Computed values

We ran MACE-MPA-0 (machine-learned potential) on klockmannite CuSe (P6_3/mmc) and found that its cell volume (12 atoms) is 247.0 Å³.